Q: What does r2SCAN meta-GGA give for tetragonal Ca$_2$Ru$_3$RhSi$_4$ (P$\bar{4}$m2)?
A: The bulk modulus B is 127 GPa.

Q: What does HSE06 hybrid DFT give for AlB2-type ZrB$_2$?
A: The bulk modulus B is 252 GPa.
Measurements on it find a bulk modulus of 218 GPa.